[r2SCAN meta-GGA] Eu2Pb (space group Pnma), 151Eu Mössbauer spectrum: ⟨δ⟩ relative to EuF3 = -9.0 mm/s